DFT results

compound	symmetry	method	unit cell volume [Å³]	number of atoms in the cell
Ba2HgIrO6	Fm-3m	r2SCAN+rVV10	590.0	40